When Mn2CrSe3 in P63/mcm (double counting: following, kelvin: 600) is calculated with PBEsol+DMFT at 600 K, paramagnetic, the DMFT-calculated electronic gap of the paramagnet is 0.0 eV, the maximum single-axis long-lived local moment of the paramagnetic phase from DMFT is 4.7 μB and the largest equal-time local moment along one axis in DMFT is 4.75 μB.